First-principles data

MnPd3PtNi3 (P-4m2) by r2SCAN (remark: doubtful) → unit cell volume (8 atoms) 107.1 Å³
cubic strontium aluminum oxide (Sr6Al7O16) (#220) by r2SCAN → conventional cell volume (Z = 4) 1884 Å³